Computed values

## AuIn₂-based alloy with site fractions of 1/7 Ni on the Au sublattice and 1/14 Sb on the In sublattice
r2SCAN results
(V_compound − V_elements)/V_elements: -0.326 %
formation energy: -0.274 eV/atom
reaction energy for formation from competing phases: 0.028 eV/atom